compound; symmetry; functional; remark; result
cubic Be1 Se2; Pa-3; ωB97X; -; cell volume (12 atoms) 215.1 Å³
Mn3Si; Fm-3m; DFT (PBEsol); doubtful; "cell volume 173.9 Å³; number of formula units Z 4; volume per atom 10.87 Å³"